With HSE, we obtain for Sc3MnO7 (P2_1, #4) a sizes of the largest moments within atomic spheres (Mn) of 2.58 μB and a sizes of the largest moments within atomic spheres (O) of 0.51 μB.
With r2SCAN+rVV10 with HSE06 band edges, we obtain for the 2D heterostructure MoS2/GaSe (remark: this method failed a lab check: barrier for holes) a hole barrier from the lower sheet into the upper of -0.121 eV.
With HSE, we obtain for interstitial O in beta-PbO (Pbcm) a transition level above valence band (+2/0) of 0.69 eV, a transition level below conduction band (+2/0) of 2.26 eV, a transition level above valence band (0/-2) of 1.88 eV and a transition level below conduction band (0/-2) of 1.07 eV.
With r²SCAN, we obtain for In4AuIr2 (R-3m, #166) an interband ε2 (3 eV) of 12 and an interband ε2 (5 eV) of 5.3.
Calculations on LiVO(PO4)·2H2O (Cmce, #64) with HSE yield a sizes of the largest moments within atomic spheres (V) of 0.71 μB and a sizes of the largest moments within atomic spheres (O) of 0.11 μB.
Calculations on V2SrO6 (Pnma, #62) with GW (G₀W₀@r2SCAN) yield a computed least direct gap of 4.78 eV, a quasiparticle weight at valence top of 0.73, a quasiparticle weight at conduction bottom of 0.73, a computed band gap with spin-orbit coupling of 4.74 eV and a computed least direct gap with spin-orbit coupling of 4.77 eV.
Calculations on Cs4SnBr6 (R-3c) with r²SCAN yield a shear modulus of 7 GPa and a Young's modulus of 17 GPa.
With HSE, we obtain for Pr3RuO7 (Amm2) (remark: 4f levels left out) a computed band gap of 2.5 eV.
Calculations on SnSi5 (Imm2, #44) with GGA-PBEsol yield a volume of 22 Å³ per atom.
Calculations on Re(0001) on a ZrC(001) substrate with r2SCAN+rVV10 yield a work of separation of 3.46 J/m², a work of adhesion (at most twice the metal's surface energy) of 3.46 J/m², a contact angle of 85 degrees and a spacing of 2.17 Å.
With r²SCAN, we obtain for C on As's site next to Te on As's site in zinc-blende GaAs (F-43m) a lowest energy found relative to the nearest pair (charge 0, 5.67 Å apart) of 0.09 eV.
With HSE, we obtain for AgTeS2 (Pmn2_1, #31) (under 2 GPa) a density of states within about 0.2 eV of the Fermi level of 0.117 states/eV per atom.
With r2SCAN+rVV10, we obtain for C2/m Gd3BiO3(100) on F-43m GaAs(110) a work of separation of 1.20 J/m², a shortest distance across of 1.98 Å and an interface dipole of -1.27 eV.
With r²SCAN, we obtain for Ni3Nb2B2 (Cmmm, #65) a reflectance (450 nm) of 53 %, a reflectance (550 nm) of 56 %, a reflectance (633 nm) of 58 % and a reflectance (650 nm) of 59 %.
Calculations on YRbP4O12 (P2_1/c, #14) with r2SCAN shifted to the HSE06 gap yield a refractive index at long wavelengths of 1.61, an electronic permittivity of 2.58, a refractive index at 589 nm of 1.62, a birefringence at long wavelengths of 0.009, a birefringence at 589 nm of 0.009 and a Abbe number of 80.
With r2SCAN+rVV10, we obtain for ThTe2 (P-3m1, #164) a density of 6.74 g/cm³, an energy above competing phases of 79 meV/atom and a cohesive energy of 5.13 eV/atom.
With TASK, we obtain for a substitutional Ag impurity at the Cu site (Ag(Cu)) in Cu2B2SSe3 (C2, #5) (1 out of 8) a computed widest gap near the Fermi level of 2.048 eV and a computed gap between filled and empty levels of 2.048 eV.
With PBEsol+U, we obtain for ZnBaOPo (P6_3mc, #186) a mean electron effective mass of 0.12 electron masses.
With an independent-particle absorption spectrum (r2SCAN+rVV10, shifted to HSE06's gap), we obtain for Cu2CdGeSe3S (Cm) a computed height of the onset of absorption above the band gap of 0.04 eV, a birefringence at 589 nm of 0.222 and a refractive index at 589 nm of 3.35.
With r²SCAN, we obtain for LiSmO2 (P21/c) a rms displacement along one axis at 298 K (Li) of 0.120 Å, a rms displacement along one axis at 298 K (Sm) of 0.063 Å and a rms displacement along one axis at 298 K (O) of 0.077 Å.
Calculations on Ge2SeS (R3m, #160) with r2SCAN+rVV10 (remark: without LO-TO splitting) yield a highest zone-center phonon frequency of 350 cm⁻¹.
With r²SCAN, we obtain for Ga4Ni3Y (P4/mmm, #123) a field gradient Vzz (Y) of 8.43 ×10²¹ V/m², a field gradient's asymmetry (Y) of 0.00, a field gradient Vzz (Ga) of -1.69 ×10²¹ V/m², a field gradient's asymmetry (Ga) of 0.93, a quadrupole coupling size (Ga) of 6.98 MHz and a highest NQR line (Ga) of 3.96 MHz.
With rVV10, we obtain for SnPtS2Te2 (P3m1) (+2% biaxial strain in the (0001) plane) a density of states within about 0.2 eV of the Fermi level of 0.409 states/eV per atom, an energy relative to the unstrained cell of 5.274 meV/atom and a mean in-plane stress, positive in tension of 1.778 GPa.
Calculations on MgZnSnSe4 (I-4) with r2SCAN with spin–orbit coupling yield a undoped Seebeck coefficient (900 K) of -555 μV/K.
With r²SCAN, we obtain for LuCuCd (P63/mmc) a lowest optical phonon at the zone centre (negative if imaginary) of 67.91 cm⁻¹.
With r²SCAN, we obtain for LiGeS2 (R-3m, #166) a bulk modulus of 59 GPa.
Calculations on a complex of the Ga vacancy and a substitutional N impurity at the O site (V(Ga)–N(O)) in ZnGaInO4 (P2/m, #10) (alloy in an ordered configuration) with HSE (remark: the host may rearrange around N_O–v_Ga(+2); the host may rearrange around v_Ga(0); v_Ga can rearrange into a lower defect) yield a binding energy (positive if they attract) (Fermi level at mid-gap) of 4.74 eV.
Calculations on electrons in Ba2GaSnAs (P21/m) with HSE06 with spin–orbit coupling yield a Seebeck coefficient at 300 K (doping 1e+18 per cm³) of -416 μV/K, a Seebeck coefficient at 300 K (doping 1e+19 per cm³) of -342 μV/K, a Seebeck coefficient at 300 K (doping 1e+20 per cm³) of -160 μV/K and a Seebeck coefficient at 300 K (doping 1e+21 per cm³) of -36 μV/K.
With GGA-PBEsol, we obtain for Al2Ga3P4Sb (R3m, #160) (biaxial ε∥ = -0.75%, (11-20) plane) a reflectance at 589 nm of 36.87 %, a refractive index at 589 nm of 4.060, an extinction coefficient at 589 nm of 0.345, a refractive index at 193 nm of 1.155 and an extinction coefficient at 193 nm of 2.686.
With r2SCAN+rVV10, we obtain for AlSc3O (Pm-3m, #221) (biaxial ε∥ = +3%, (111) plane) a computed band gap of 0.0 eV.
With r²SCAN, we obtain for Fe2Mg (P6_3/mmc, #194) a mean Bader basin volume (Mg) of 6.0 Å³ and a mean Bader basin volume (Fe) of 18.7 Å³.
Calculations on Zn2Au3 (Immm, #71) with HSE12 yield a computed band gap of 0.0 eV.